DFT results

monoclinic RbKGeTeSe₂ [#12] | r2SCAN+rVV10 | ⟨V_Bader⟩(Rb) 29.5 Å^3 | ⟨V_Bader⟩(K) 24.6 Å^3 | ⟨V_Bader⟩(Ge) 17.9 Å^3 | ⟨V_Bader⟩(Te) 46.0 Å^3 | ⟨V_Bader⟩(Se) 45.9 Å^3
tetragonal SbSO [#139] | DFT-HSE06 (remark: doubtful) | calculated band gap 0.38 eV
La2Au3ZnGe4 [P-4m2] | DFT-r2SCAN | N_5d(EF) of La in states/(eV·La atom) 0.38 | N_4f(EF) of La in states/(eV·La atom) 0.097 | N_5d(EF) of Au in states/(eV·Au atom) 0.10 | N_3d(EF) of Zn in states/(eV·Zn atom) 0.010 | N_4s(EF) of Ge in states/(eV·Ge atom) 0.036 | N_4p(EF) of Ge in states/(eV·Ge atom) 0.29
Ni12CuGe3 [P4/mmm] | DFT-r2SCAN | N_3d(EF) of Ni in states/(eV·Ni atom) 0.87 | N_3d(EF) of Cu in states/(eV·Cu atom) 0.40 | N_4s(EF) of Ge in states/(eV·Ge atom) 0.072 | N_4p(EF) of Ge in states/(eV·Ge atom) 0.15
monoclinic ordered CuBr₀.₅Cl₁.₅ [#12] | r2SCAN+rVV10 shifted to the HSE06 gap | refractive index (589 nm, 61° from c) 1.85 | refractive index along the b axis at 589 nm 2.38 | 589 nm refractive index along an indicatrix axis inclined at 19° to a 2.56
rhombohedral Zn₃Al₂Se₆ [#146] | DFT-r2SCAN | mean LO phonon frequency ωLO 32 meV
T-YTaO4 [I41/a], Ho on Y's site, in the growth that favours it most | r2SCAN with HSE06 band edges (remark: further charges may be stable) | formation energy (EF = Eg/2) 0.21 eV
triclinic SnP₂O₇ [#2] | DFT-HSE06 | ion-clamped dielectric constant 2.53 | index of refraction 1.59 | Δn 0.016 | R (below Eg) 0.052 | electronic polarisability 10.9 Å³ per formula unit
La2Rh3GaSi4 [P-4m2] | DFT-r2SCAN | volume 17.9 Å³/atom
orthorhombic NaBaGaSe₃ [#62] | r2SCAN+rVV10 | Vzz(Ba) -5.80 ×10²¹ V/m² | (Vxx − Vyy)/Vzz at the Ba site 0.85 | Ba NQCC (absolute value) 33.1 MHz | Ba NQR frequency ν_NQR (highest line) 18.4 MHz
Cd3Sn2Te5 [C2/m] | PET-OMAD-S (machine-learned potential) | frequency of the lowest Γ-point optical mode (negative values denote imaginary frequencies) 32.04 cm-1
monoclinic Co₃Ga₄ [#12] | DFT-r2SCAN | Co 3d electron count per atom (filled states) 7.9 | EF-referenced center of mass of the occupied Co 3d partial DOS -2.18 eV | Ga 4s electron count per atom (filled states) 1.1 | EF-referenced center of mass of the occupied Ga 4s partial DOS -6.88 eV | Ga 4p electron count per atom (filled states) 2.2 | EF-referenced center of mass of the occupied Ga 4p partial DOS -4.29 eV